- orthorhombic Fe-Co-Pd-Pt compound FeCo₄Pd₂Pt₃ (space group Pmm2): GGA-PBEsol (remark: another spin order may be lower) total spin moment 12.02 μB/formula unit
- trigonal Pt-Ni compound Pt₇Ni₂ (space group P-31m): HSE12s (remark: other calculations of this phase find no net moment) total spin moment 5.48 μB/formula unit
- tetragonal Fe-Ru-Zn-Ga compound FeRu₄ZnGa₂ (space group P4/mmm): r²SCAN total spin moment 0.00 μB/formula unit
- cubic Mg₄Rh₆GaP₆ (magnesium rhodium gallium phosphide) (space group Im-3m): GGA-PBEsol total spin moment 0.00 μB/formula unit